Simulation summary

r²SCAN+U predicts that FeV2O4 (I41/a) has a V–O nearest-neighbor distance of 2.00 Å and a Fe–O nearest-neighbor distance of 2.01 Å. DFT-r2SCAN predicts that tetragonal SmBi₂O₄I (P4/mmm, No. 123) has a Bi–O nearest-neighbor distance of 2.25 Å, a Sm–O nearest-neighbor distance of 2.44 Å and a Bi–I nearest-neighbor distance of 3.66 Å.